Simulation summary

Formula; Space group; Method; Remark; Result
Co₅RuZrGe₆; Cmm2, orthorhombic; PBE; -; "unit cell volume 360.7 Å³; number of atoms in the cell 26"
AlPdNb; P6₃/mmc, hexagonal; HSE06; -; "conventional cell volume 93.97 Å³; number of formula units Z 2"
ReO3-type NbCaF₆; -; r2SCAN; -; cell volume V (Z = 4) 607.7 Å³
Hf₂SrBaO₆; Fm3̄m, cubic; PBE; -; unit cell volume (40 atoms) 578.6 Å³
ScNiZn; Imma; PBEsol; -; "unit cell volume 175.3 Å³; number of atoms in the cell 12; volume per atom 14.61 Å³"
SnNi₅; Cmmm, orthorhombic; HSE06; doubtful; "cell volume V 150.1 Å³; number of atoms in the cell 12; volume per atom 12.51 Å³"
Ge₃P₄; P4̄3m, cubic; r2SCAN; -; "unit cell volume 142.4 Å³; number of atoms in the cell 7"
CoSn4; P4/nbm; AM05; -; "conventional cell volume 215.1 Å³; number of formula units Z 2"
NbMnCdZnO₆; P1, triclinic; MACE-MPA-0 (machine-learned potential); -; cell volume (10 atoms) 119.5 Å³
V₃BiO₆; Pna2₁, orthorhombic; r2SCAN+U+rVV10; -; cell volume (Z = 4) 463.2 Å³
beta-Ti3Au; Pm-3n; vdW-DF2; -; "conventional cell volume 141.1 Å³; number of formula units Z 2; volume per atom 17.64 Å³"
InPd₃Sr₂; R3̄m, rhombohedral; optB88-vdW; -; "unit cell volume (hexagonal axes) 403.6 Å³; number of atoms in the cell 18"
ZrTi4VN6; P3m1; optPBE-vdW; -; "unit cell volume (Z = 1) 119.4 Å³; volume per atom 9.950 Å³"
wurtzite-derived orthorhombic SnZnN₂; Pna2₁, orthorhombic; r2SCAN; -; "unit cell volume 216.2 Å³; number of atoms in the cell 16; volume per atom 13.51 Å³"
Bi₂Ni₃Te₂; C2/m, monoclinic; PET-OMat-S (machine-learned potential); -; conventional cell volume (14 atoms) 295.9 Å³
PdRh₂La₂; Immm, orthorhombic; PBEsol; -; "volume of the conventional unit cell (Z = 2) 208.7 Å³; volume per atom 20.87 Å³"
SrSnTi2O6; Amm2; r2SCAN; -; "unit cell volume 247.1 Å³; number of formula units Z 2; volume per atom 12.35 Å³"
CrV₃; Fm3̄m, cubic; AM05; -; "volume of the conventional unit cell 198.0 Å³; number of atoms in the cell 16"
TiTaCoSi2; I-4m2; SevenNet-0 (machine-learned potential); -; "volume of the conventional unit cell (10 atoms) 149.6 Å³; volume per atom 14.96 Å³"
RuSc₂FeTe₆; P4/mmm, tetragonal; r2SCAN+rVV10; -; "unit cell volume 243.5 Å³; number of formula units Z 1; volume per atom 24.35 Å³"
marcasite-type RuSb₂; -; PBEsol; -; "unit-cell volume 126.0 Å³; number of formula units Z 2"
PtTl₂Cl₄Br₂; I4/mmm, tetragonal; r2SCAN; -; "volume of the unit cell 502.9 Å³; number of formula units Z 2"
InCoIrSc; I4̄m2, tetragonal; HSE12s; -; cell volume (8 atoms) 125.0 Å³
6R-PbI2; R-3m; PBE+D3(BJ); -; "conventional cell volume (hexagonal axes) 379.8 Å³; number of formula units Z 3"
HgPbSSe; Pmm2, orthorhombic; PBEsol; -; "unit cell volume (4 atoms) 126.8 Å³; volume per atom 31.70 Å³"
TiCr₃Mg₂S₈; R3̄m, rhombohedral; r2SCAN; -; "unit cell volume (hexagonal axes, Z = 3) 804.7 Å³; volume per atom 19.16 Å³"
ordered GaAs₀.₅Sb₀.₅; P3m1, trigonal; MS2; -; "unit cell volume 102.9 Å³; number of atoms in the cell 4"
ZnHg₃PbS₅; R3m, rhombohedral; MS1; -; volume of the unit cell (hexagonal axes, 30 atoms) 794.1 Å³
In₂MgTe₃; Immm, orthorhombic; PBEsol; -; "unit cell volume 338.6 Å³; number of formula units Z 2; volume per atom 28.22 Å³"
AuHfSiAs; P4/nmm, tetragonal; SOGGA; -; "unit cell volume 136.5 Å³; number of atoms in the cell 8"
MoSi2-type Hf2Cu; I4/mmm; PET-OMATPES (a learned potential that was trained on r2SCAN), at its own relaxed structure and not DFT's; -; "conventional cell volume (6 atoms) 110.7 Å³; volume per atom 18.45 Å³"
Al₄Sr; I4/mmm, tetragonal; r2SCAN; -; unit cell volume (10 atoms) 222.5 Å³